LDA run on ordered Zr0.5Ti0.5N (C2) finished: density of states N(E) averaged over approximately E_F ± 0.4 eV = 0.406 states/eV per atom
r2SCAN+SOC run on ordered Ba0.5Sr0.5CuSb (Imm2) finished: density of states N(E) averaged over approximately E_F ± 0.4 eV = 0.176 states/eV per atom
r2SCAN+SOC run on NbSi3C4 (Pm) finished: density of states N(E) averaged over approximately E_F ± 0.4 eV = 0.186 states/eV per atom
HSE06 run on W2ZrNbC4 (Imma), Imma-type order, 46% pairs of dissimilar atoms finished: density of states N(E) averaged over approximately E_F ± 0.4 eV = 0.284 states/eV per atom
HSE06 run on Ru2TaTi (Cmmm), Mn incorporated on the Ru sublattice (site 1 of 2), 1 in every 12 substituted finished: density of states N(E) averaged over approximately E_F ± 0.4 eV = 0.477 states/eV per atom
HSE06 run on PtSc6Se5 (C2/m), neutral missing Se atom (site 3 of 3), 36 atoms per supercell finished: density of states N(E) averaged over approximately E_F ± 0.4 eV = 0.346 states/eV per atom
r2SCAN+SOC run on Pd3La4O8 (I4/mmm), biaxially strained by +1.6% in the (001) plane finished: density of states N(E) averaged over approximately E_F ± 0.4 eV = 0.152 states/eV per atom
r2SCAN-L run on Hf3ZrC2S2 (P3m1) finished: density of states N(E) averaged over approximately E_F ± 0.4 eV = 0.213 states/eV per atom